Calculated properties

r2SCAN+rVV10 with HSE06 band edges gives a F-on-Se substitution (FSe) in Sr₂Si₂Se₅ (space group P2₁/c, No. 14) (reduced coordinates (0.33, 0.51, 0.29), position 4e) a (-/+) CTL above the VBM of 2.01 eV and a (-/+) CTL below the CBM of 0.84 eV.